Computed values

At the r2SCAN + SOC level, CuHg2AlTe4 (space group Pmn21) (remark: The undoped crystal's own electrons and holes change the coefficient by 10 μV/K or more up to 10¹⁸ per cm³ at 600 K and up to 10¹⁹ at 900 K, and the second set's often at heavier doping and lower temperature too. Those values, of which some even have their sign reversed, hang on the gap, and on giving electrons and holes the same relaxation time. r2SCAN usually makes a gap too narrow. HSE06 gives these bands a gap of 0.80 eV) shows a thermoelectric power of the undoped crystal parallel to the a axis at 900 K of -178 μV K⁻¹, an intrinsic b-axis thermopower at 600 K of -254 μV K⁻¹ and an intrinsic b-axis thermopower at 900 K of -194 μV K⁻¹.
According to r2SCAN + SOC, Zn3Te2Se (space group Cc) has a Seebeck coefficient at zero doping and T = 900 K of -561 μV K⁻¹.
At the r2SCAN + SOC level, AgCuIn2Se4 (space group I-4) (remark: The undoped crystal's own electrons and holes change the coefficient by 10 μV/K or more up to 10¹⁸ per cm³ at 300 K, up to 10¹⁹ at 600 K and up to 10²⁰ at 900 K, and the second set's often at heavier doping and lower temperature too. Those values, of which some even have their sign reversed, hang on the gap, and on giving electrons and holes the same relaxation time. r2SCAN usually makes a gap too narrow. HSE06 gives these bands a gap of 0.77 eV) shows a Seebeck coefficient at zero doping and T = 300 K of -167 μV K⁻¹, a Seebeck coefficient at zero doping and T = 600 K of -106 μV K⁻¹ and a Seebeck coefficient at zero doping and T = 900 K of -86 μV K⁻¹.
At the r2SCAN + SOC level, Cu2CdGeTeSe3 (space group Cm) (remark: The undoped crystal's own electrons and holes change the coefficient by 10 μV/K or more up to 10¹⁸ per cm³ at 300 K, up to 10¹⁹ at 600 K and up to 10²⁰ at 900 K, and the second set's often at heavier doping and lower temperature too. Those values, of which some even have their sign reversed, hang on the gap, and on giving electrons and holes the same relaxation time. r2SCAN usually makes a gap too narrow. HSE06 gives these bands a gap of 0.72 eV) shows a thermoelectric power of the undoped crystal along its lowest-resistivity direction at 300 K of -170 μV K⁻¹, a thermoelectric power of the undoped crystal along its lowest-resistivity direction at 600 K of -117 μV K⁻¹, a thermoelectric power of the undoped crystal along its lowest-resistivity direction at 900 K of -63 μV K⁻¹, a Seebeck coefficient α without doping (second most conductive axis, T = 300 K) of -117 μV K⁻¹, a Seebeck coefficient α without doping (second most conductive axis, T = 600 K) of -77 μV K⁻¹ and a Seebeck coefficient α without doping (second most conductive axis, T = 900 K) of -101 μV K⁻¹.
According to r2SCAN + SOC, Cu3AsS4 (space group P-43m) (remark: The undoped crystal's own electrons and holes change the coefficient by 10 μV/K or more up to 10²¹ per cm³ at 300 K, up to 10²¹ at 600 K and up to 10²¹ at 900 K, and the second set's often at heavier doping and lower temperature too. Those values hang on the overlap, and on giving electrons and holes the same relaxation time. r2SCAN can close a real gap. HSE06 gives these bands no gap) has a Seebeck coefficient at zero doping and T = 300 K of 22 μV K⁻¹, a Seebeck coefficient at zero doping and T = 600 K of 38 μV K⁻¹ and a Seebeck coefficient at zero doping and T = 900 K of 43 μV K⁻¹.
According to r2SCAN + SOC, LiAs (space group P21/c) (remark: The undoped crystal's own electrons and holes change the coefficient by 10 μV/K or more up to 10¹⁹ per cm³ at 900 K, and the second set's often at heavier doping and lower temperature too. Those values hang on the gap, and on giving electrons and holes the same relaxation time. r2SCAN usually makes a gap too narrow. HSE06 gives these bands a gap of 0.98 eV) has a Seebeck coefficient α without doping (second most conductive axis, T = 600 K) of 213 μV K⁻¹, a Seebeck coefficient α without doping (second most conductive axis, T = 900 K) of 213 μV K⁻¹, a S (undoped, third-best conducting axis, 600 K) of -119 μV K⁻¹ and a S (undoped, third-best conducting axis, 900 K) of -102 μV K⁻¹.
According to r2SCAN + SOC, RhSbSe (space group P213) (remark: The undoped crystal's own electrons and holes change the coefficient by 10 μV/K or more up to 10¹⁹ per cm³ at 900 K, and the second set's often at heavier doping and lower temperature too. Those values hang on the gap, and on giving electrons and holes the same relaxation time. r2SCAN usually makes a gap too narrow. HSE06 gives these bands a gap of 1.13 eV) has a Seebeck coefficient at zero doping and T = 600 K of 427 μV K⁻¹ and a Seebeck coefficient at zero doping and T = 900 K of 224 μV K⁻¹.
According to HSE06 + SOC, GeSb2Te4 (space group Pbam) has a Seebeck coefficient at zero doping and T = 300 K of -81 μV K⁻¹, a Seebeck coefficient at zero doping and T = 600 K of -50 μV K⁻¹ and a Seebeck coefficient at zero doping and T = 900 K of -46 μV K⁻¹.
According to HSE06 + SOC, BiS2 (space group P21) has a thermoelectric power of the undoped crystal along its lowest-resistivity direction at 600 K of -293 μV K⁻¹, a thermoelectric power of the undoped crystal along its lowest-resistivity direction at 900 K of -318 μV K⁻¹, a Seebeck coefficient α without doping (second most conductive axis, T = 600 K) of -384 μV K⁻¹, a Seebeck coefficient α without doping (second most conductive axis, T = 900 K) of -240 μV K⁻¹, a S (undoped, third-best conducting axis, 600 K) of 187 μV K⁻¹ and a S (undoped, third-best conducting axis, 900 K) of 116 μV K⁻¹.
According to r2SCAN + SOC, Cu4In3AlSe8 (space group P1) (remark: The undoped crystal's own electrons and holes change the coefficient by 10 μV/K or more up to 10¹⁹ per cm³ at 600 K and up to 10²⁰ at 900 K, and the second set's often at heavier doping and lower temperature too. Those values, of which some even have their sign reversed, hang on the gap, and on giving electrons and holes the same relaxation time. r2SCAN usually makes a gap too narrow. HSE06 gives these bands a gap of 1.01 eV) has a thermoelectric power of the undoped crystal along its lowest-resistivity direction at 300 K of -408 μV K⁻¹, a thermoelectric power of the undoped crystal along its lowest-resistivity direction at 600 K of -202 μV K⁻¹, a thermoelectric power of the undoped crystal along its lowest-resistivity direction at 900 K of -142 μV K⁻¹, a Seebeck coefficient α without doping (second most conductive axis, T = 300 K) of -428 μV K⁻¹, a Seebeck coefficient α without doping (second most conductive axis, T = 600 K) of -211 μV K⁻¹ and a Seebeck coefficient α without doping (second most conductive axis, T = 900 K) of -152 μV K⁻¹.
At the HSE06 + SOC level, InAlS2 (space group C2/c) shows a Seebeck coefficient at zero doping and T = 600 K of -197 μV K⁻¹ and a Seebeck coefficient at zero doping and T = 900 K of -151 μV K⁻¹.
At the r2SCAN + SOC level, TmBi2O4Br (space group P4/mmm) shows a thermoelectric power of the undoped crystal parallel to the a axis at 900 K of -660 μV K⁻¹ and a thermopower S (undoped, c direction, 900 K) of -181 μV K⁻¹.
At the r2SCAN + SOC level, Cu2ZnSnS4 (space group Pmn21) (remark: The undoped crystal's own electrons and holes change the coefficient by 10 μV/K or more up to 10¹⁹ per cm³ at 600 K and up to 10²⁰ at 900 K, and the second set's often at heavier doping and lower temperature too. Those values, of which some even have their sign reversed, hang on the gap, and on giving electrons and holes the same relaxation time. r2SCAN usually makes a gap too narrow. HSE06 gives these bands a gap of 1.22 eV) shows a thermoelectric power of the undoped crystal parallel to the a axis at 300 K of -276 μV K⁻¹, a thermoelectric power of the undoped crystal parallel to the a axis at 600 K of -169 μV K⁻¹, a thermoelectric power of the undoped crystal parallel to the a axis at 900 K of -127 μV K⁻¹, an intrinsic b-axis thermopower at 300 K of -599 μV K⁻¹, an intrinsic b-axis thermopower at 600 K of -302 μV K⁻¹ and an intrinsic b-axis thermopower at 900 K of -200 μV K⁻¹.
According to r2SCAN + SOC, Cu2HgSnTe2Se2 (space group C2) (remark: The undoped crystal's own electrons and holes change the coefficient by 10 μV/K or more up to 10¹⁹ per cm³ at 300 K, up to 10²⁰ at 600 K and up to 10²⁰ at 900 K, and the second set's often at heavier doping and lower temperature too. Those values, of which some even have their sign reversed, hang on the overlap, and on giving electrons and holes the same relaxation time. r2SCAN can close a real gap. HSE06 gives these bands a gap of 0.27 eV) has a thermoelectric power of the undoped crystal along its lowest-resistivity direction at 300 K of -74 μV K⁻¹, a thermoelectric power of the undoped crystal along its lowest-resistivity direction at 600 K of -90 μV K⁻¹, a thermoelectric power of the undoped crystal along its lowest-resistivity direction at 900 K of -82 μV K⁻¹, a Seebeck coefficient α without doping (second most conductive axis, T = 300 K) of -85 μV K⁻¹, a Seebeck coefficient α without doping (second most conductive axis, T = 600 K) of -72 μV K⁻¹ and a Seebeck coefficient α without doping (second most conductive axis, T = 900 K) of -63 μV K⁻¹.
At the r2SCAN + SOC level, Cu3AsSe2S2 (space group C2) (remark: The undoped crystal's own electrons and holes change the coefficient by 10 μV/K or more up to 10²¹ per cm³ at 300 K, up to 10²¹ at 600 K and up to 10²¹ at 900 K, and the second set's often at heavier doping and lower temperature too. Those values hang on the overlap, and on giving electrons and holes the same relaxation time. r2SCAN can close a real gap. HSE06 gives these bands a gap of 0.21 eV) shows a thermoelectric power of the undoped crystal along its lowest-resistivity direction at 300 K of 30 μV K⁻¹, a thermoelectric power of the undoped crystal along its lowest-resistivity direction at 600 K of 35 μV K⁻¹, a thermoelectric power of the undoped crystal along its lowest-resistivity direction at 900 K of 30 μV K⁻¹, a Seebeck coefficient α without doping (second most conductive axis, T = 300 K) of 22 μV K⁻¹, a Seebeck coefficient α without doping (second most conductive axis, T = 600 K) of 28 μV K⁻¹ and a Seebeck coefficient α without doping (second most conductive axis, T = 900 K) of 33 μV K⁻¹.
At the HSE06 + SOC level, Sr3AlAs3 (space group Cmce) shows a thermoelectric power of the undoped crystal parallel to the a axis at 900 K of -442 μV K⁻¹, an intrinsic b-axis thermopower at 900 K of -404 μV K⁻¹ and a thermopower S (undoped, c direction, 900 K) of -401 μV K⁻¹.
At the r2SCAN + SOC level, Ba2CaGa2P4 (space group C2/m) (remark: The undoped crystal's own electrons and holes change the coefficient by 10 μV/K or more up to 10¹⁹ per cm³ at 600 K and up to 10²⁰ at 900 K, and the second set's often at heavier doping and lower temperature too. Those values, of which some even have their sign reversed, hang on the gap, and on giving electrons and holes the same relaxation time. r2SCAN usually makes a gap too narrow. HSE06 gives these bands a gap of 0.86 eV) shows a Seebeck coefficient at zero doping and T = 300 K of -287 μV K⁻¹, a Seebeck coefficient at zero doping and T = 600 K of -187 μV K⁻¹ and a Seebeck coefficient at zero doping and T = 900 K of -147 μV K⁻¹.
According to HSE06 + SOC, Be2SnSiP4 (space group I-4) has a Seebeck coefficient at zero doping and T = 900 K of 82 μV K⁻¹.
At the r2SCAN + SOC level, Sc2O2Se (space group P63/mmc) shows a thermoelectric power of the undoped crystal parallel to the a axis at 900 K of 154 μV K⁻¹ and a thermopower S (undoped, c direction, 900 K) of -675 μV K⁻¹.
At the HSE06 + SOC level, Th3P4-type Th3Sb4 shows a Seebeck coefficient at zero doping and T = 300 K of 28 μV K⁻¹, a Seebeck coefficient at zero doping and T = 600 K of 19 μV K⁻¹ and a Seebeck coefficient at zero doping and T = 900 K of 14 μV K⁻¹.
At the HSE06 + SOC level, Ag2InBSe4 (space group I-4) shows a Seebeck coefficient at zero doping and T = 900 K of -611 μV K⁻¹.
At the r2SCAN + SOC level, YNbN2 (space group P63/mmc) (remark: The undoped crystal's own electrons and holes change the coefficient by 10 μV/K or more up to 10¹⁸ per cm³ at 300 K, up to 10¹⁹ at 600 K and up to 10²⁰ at 900 K, and the second set's often at heavier doping and lower temperature too. Those values hang on the gap, and on giving electrons and holes the same relaxation time. r2SCAN usually makes a gap too narrow. HSE06 gives these bands a gap of 0.35 eV) shows a Seebeck coefficient at zero doping and T = 300 K of 62 μV K⁻¹ and a Seebeck coefficient at zero doping and T = 600 K of 21 μV K⁻¹.
According to r2SCAN + SOC, Cu2HgSnS4 (space group Pmn21) (remark: The undoped crystal's own electrons and holes change the coefficient by 10 μV/K or more up to 10¹⁹ per cm³ at 300 K, up to 10²⁰ at 600 K and up to 10²⁰ at 900 K, and the second set's often at heavier doping and lower temperature too. Those values, of which some even have their sign reversed, hang on the gap, and on giving electrons and holes the same relaxation time. r2SCAN usually makes a gap too narrow. HSE06 gives these bands a gap of 0.74 eV) has a thermopower S (undoped, c direction, 300 K) of -100 μV K⁻¹, a thermopower S (undoped, c direction, 600 K) of -92 μV K⁻¹ and a thermopower S (undoped, c direction, 900 K) of -84 μV K⁻¹.
According to r2SCAN + SOC, Al2MoO6 (space group P42/mnm) (remark: The undoped crystal's own electrons and holes change the coefficient by 10 μV/K or more up to 10¹⁸ per cm³ at 900 K, and the second set's often at heavier doping and lower temperature too. Those values hang on the gap, and on giving electrons and holes the same relaxation time. r2SCAN usually makes a gap too narrow. HSE06 gives these bands a gap of 2.21 eV) has a thermoelectric power of the undoped crystal parallel to the a axis at 600 K of 242 μV K⁻¹, a thermoelectric power of the undoped crystal parallel to the a axis at 900 K of 234 μV K⁻¹, a thermopower S (undoped, c direction, 600 K) of -662 μV K⁻¹ and a thermopower S (undoped, c direction, 900 K) of -452 μV K⁻¹.